DFT results

With r²SCAN+U, we obtain for WVNaSbO<sub>8</sub> [No. 3] (remark: the magnetic order is undecided) a magnetic moment of 0.08 μB per atom.

Calculations on NiSc<sub>5</sub>Si<sub>2</sub> [No. 40] with r2SCAN yield a magnetic moment of 0.00 μB per atom.